First-principles data

| Formula | Symmetry | Method | Cell volume (16 atoms) [Å³] |
|---|---|---|---|
| orthorhombic MnFeCoNi₅ | Amm2, #38 | MACE-MPA-0 (machine-learned potential) | 180.9 |